First-principles data

crystal, symmetry, functional, remark, result
MnFePtNi, P4mm, GGA-PBEsol, -, cell volume 50.20 Å³; number of formula units Z 1; volume per atom 12.55 Å³
Pd6FeMn, "P4/mmm, tetragonal", PET-OMat-S (machine-learned potential), -, cell volume (8 atoms) 119.0 Å³
VZnAgO4, "Cc, monoclinic", r2SCAN meta-GGA, -, cell volume 398.4 Å³; number of formula units Z 4
Ru3NbO8, "Cmmm, orthorhombic", GGA-PBE, -, cell volume (24 atoms) 263.4 Å³
WRuO4, Cmmm, SevenNet-l3i5 (machine-learned potential), doubtful: it relaxed to a cell whose proportions differ from the given one's by over 8%, cell volume 138.3 Å³; number of formula units Z 2
NaErCl4, P2/c, r2SCAN meta-GGA, -, cell volume 322.6 Å³; number of formula units Z 2
Sr2OCl2, Ibam, r2SCAN meta-GGA, -, cell volume 499.0 Å³; number of atoms in the cell 20
MoMn3AlAs4, Cm, r2SCAN+rVV10, -, cell volume 319.9 Å³; number of formula units Z 2
In2PbO4, "Fd-3m, cubic", r2SCAN meta-GGA, -, cell volume (56 atoms) 858.3 Å³
ordered Na0.5Li0.5KS, "C2, monoclinic", GGA-PBEsol, -, cell volume 301.1 Å³; number of atoms in the cell 12
CuCl, P42/m, r2SCAN+rVV10, -, cell volume (Z = 4) 153.4 Å³
Ga7CCl12, "R-3, rhombohedral", DFT-LDA, -, "cell volume (hexagonal axes, Z = 3) 1187 Å³"
wurtzite MgTe, "P63mc, hexagonal", GGA-PBE, -, cell volume 137.7 Å³; number of formula units Z 2; volume per atom 34.42 Å³
Sc4GeBiTe2, P2/m, r2SCAN meta-GGA, -, cell volume 199.3 Å³; number of formula units Z 1; volume per atom 24.91 Å³
InPd2La, "P63/mmc, hexagonal", r2SCAN meta-GGA, -, cell volume 176.8 Å³; number of formula units Z 2
PdMnSi, "Pnma, orthorhombic", r2SCAN meta-GGA, -, cell volume (12 atoms) 169.7 Å³; volume per atom 14.14 Å³